Within r²SCAN+U, FeCu2K3Cl9 [No. 164] is found to have a formation energy of -1.42 eV per atom. Rb2SrGeCl6 [P21/c] was studied in r²SCAN+rVV10, where its E(VB) − E(VB−1) equals 0.00 eV. Ca2RuZn2 [Immm] was studied in DFT-r2SCAN (remark: metallic, and in good metals electrons carry most of the heat), where its bulk/shear modulus ratio equals 3.77, its v_l equals 3.75 km/s, its transverse elastic wave velocity v_t equals 1.66 km/s, its mean sound velocity v_m equals 1.87 km/s, its θ_Debye equals 201 K and its amorphous limit of the lattice thermal conductivity equals 0.51 W m⁻¹ K⁻¹. Within r²SCAN shifted to the HSE06 gap, silver lanthanum molybdate (LaAgMo2O8) [No. 164] is found to have a refractive index at 589 nm (E ⊥ c) of 1.95 and a real part of the refractive index for E ∥ c at 589 nm of 1.98. Within DFT-r2SCAN, rock-salt gallium telluride is found to have a mean density of states in a window of roughly ±0.2 eV centred on E_F of 0.393 states/eV per atom and a mean Fermi velocity ⟨v_F⟩ of 11.47 10⁵ m/s. Within r²SCAN+rVV10 with HSE06 band edges, the tetragonal InGaSb2(100) [zincblende (110)]/tetragonal Ga2AsP(112) [zincblende (110)] interface is found to have a valence band offset (film relative to the substrate) of 0.420 eV and a conduction band offset (film relative to the substrate) of -1.23 eV. Ga2CoNb [No. 123] (on the lattice of VCoGa2) was studied in DFT-HSE06, where its lowest Γ-point phonon frequency excluding acoustic modes (imaginary reported as negative) equals 147.6 cm-1. Zn3Co6Mo2Cr [No. 65] was studied in DFT-r2SCAN, where its mass density equals 9.385 g/cm³, its average distance from each atom to its closest neighbor equals 2.481 Å, its a equals 3.735 Å, its cell length b equals 11.22 Å, its lattice parameter c equals 6.699 Å and its mean bond length between the Co site and its 12 nearest neighbours equals 2.555 Å. Within r²SCAN with HSE06 band edges, the vanadium self-interstitial in WV2O8 [No. 8] (remark: further charges may be stable) is found to have an E_ZPL (hole capture, initial charge +4) of 2.24 eV, a relaxation energy for hole capture in charge state +4 of 0.95 eV, a mean phonon energy ħω for hole capture at q = +4 of 72 meV, a lower bound on the electron–phonon coupling strength (Huang–Rhys S) for hole capture at defect charge +4 of 13.2, a classical nonradiative hole-trapping barrier (defect charge +4 before capture) of 0.44 eV and an emission maximum assuming radiative hole capture by a center of charge +4 of 1.29 eV. Within r²SCAN with spin–orbit coupling, CB electrons in ammonium trifluoroberyllate (NH4BeF3) [No. 14] is found to have a thermopower at room temperature for a doping level of 1e+18 cm⁻³ of -430 μV/K, a thermopower at room temperature for a doping level of 1e+19 cm⁻³ of -237 μV/K and a thermopower at room temperature for a doping level of 1e+20 cm⁻³ of -82 μV/K. Within DFT-r2SCAN, AgSeS [R3m] is found to have a luminous transmittance T_lum for a 10 nm thin film of 73 %, a spectral width of the hyperbolic regime of 0.00 eV and a mean interband ε″ (800–2500 nm) of 5.3. Within DFT-r2SCAN, CuPt2Li6 [No. 166] is found to have a cell volume per atom of 13.3 Å^3/atom. Within r²SCAN+rVV10, AgCuZnSnSe4 [I-4] is found to have a distance to the convex hull of 21 meV/atom, an E_coh of 3.33 eV per atom, a mass density of 5.74 g/cm³ and a spin-orbit-corrected formation energy per atom of -0.425 eV per atom. Within PET-OMat-S+D3(BJ) (machine-learned potential), Co2SbAsS2 [P21] (+3% uniaxial strain along [001]) is found to have a lowest Γ-point phonon frequency excluding acoustic modes (imaginary reported as negative) of 117.0 cm-1. Within DFT-r2SCAN, GaBe2NaCl6 [No. 15] is found to have a non-SOC r2SCAN band gap of 4.64 eV. The Ba_Rb defect in NaRbS [No. 129] (in the growth that favours it most) was studied in r²SCAN+rVV10 with HSE06 band edges (remark: further charges may be stable), where its defect formation energy E^f for a mid-gap Fermi level equals -0.39 eV. Within vdW-DF-cx, the (0001) face of Pt3S4 [No. 166] is found to have a surface energy γ of 0.30 J m-2. Within DFT-r2SCAN, Bi6O8F [R-3] is found to have a formation energy of -1.27 eV per atom. A chemically disordered alloy of CaZrxRh1−xO3 (x = 0.75) [No. 62] was studied in DFT-HSE06, where its calculated bandgap equals 1.28 eV. The K_Ba defect in Zn2BaO3 [No. 71] (in the growth that favours it most) was studied in r²SCAN with HSE06 band edges (remark: further charges may be stable), where its defect formation energy at the valence band maximum (q = -1) equals 1.10 eV. Within DFT-r2SCAN, the 6H-SiC(0001)/ReO3 interface is found to have an interfacial energy per unit area (γ_int) of -2.92 J m-2. Within DFT-r2SCAN, Th3B2C3 [No. 10] is found to have a formation energy of -0.54 eV per atom. Within r²SCAN shifted to the HSE06 gap, LiVO5Te [No. 19] is found to have a refractive index n_a at 589 nm of 2.17, a RI at 589 nm (along b) of 2.15 and a real part of the refractive index for E ∥ c at 589 nm of 2.30. NiAu2Ga2 [P21/m] was studied in DFT-r2SCAN, where its bulk modulus equals 127 GPa.